Computed values

an independent-particle absorption spectrum (r2SCAN, shifted to HSE06's gap) run on GeSiB2As4O13 (P1, No. 1), gap: HSE06, wavelength: 589, thickness: 500 finished: calculated absorption onset offset E_onset − Eg = 0.06 eV, optical constant n at 589 nm = 1.60, Δn(589 nm) = 0.101
an independent-particle absorption spectrum (r2SCAN+U, shifted to HSE06's gap) run on Nb2V4O9 (P-3c1), gap: HSE06, wavelength: 633, thickness: 200 finished: calculated absorption onset offset E_onset − Eg = 0.05 eV, optical constant n at 633 nm = 4.01, Δn(633 nm) = 0.171